First-principles data

With r2SCAN with HSE06 band edges, we obtain for a substitutional N impurity at the Se site in Cu2Ga2SeS3 (space group C2, monoclinic) a unpaired electrons (charge 0) of 1 and a unpaired electrons (charge -1) of 0.00.

Calculations on a substitutional Cl impurity at the O site in Mg2SiO4 (space group Cmc21, orthorhombic) (site 4a at 0 0.45 0.98) with r2SCAN with HSE06 band edges (remark: further charges may be stable) yield a unpaired electrons (charge +1) of 0.00 and a unpaired electrons (charge 0) of 1.

With r2SCAN+rVV10 with HSE06 band edges, we obtain for In vacancy in CuMgInTe3 (space group Cm) a unpaired electrons (charge -2) of 1 and a unpaired electrons (charge -3) of 0.00.

Calculations on a substitutional N impurity at the O site in Al4TiO8 (space group C2/m, monoclinic) (site 4i at 0.44 0 0.08) with r2SCAN with HSE06 band edges (remark: further charges may be stable) yield a unpaired electrons (charge 0) of 1 and a unpaired electrons (charge -1) of 0.00.